Simulation summary

GGA-PBEsol run on CGe2Si5 [P3m1] finished: volume of the conventional unit cell = 146.6 Å³, number of formula units Z = 1, volume per atom = 18.32 Å³
r²SCAN+rVV10 run on Tl5Nb2S4Br9 [Immm] finished: volume of the conventional unit cell = 1146 Å³, number of atoms in the cell = 40, volume per atom = 28.64 Å³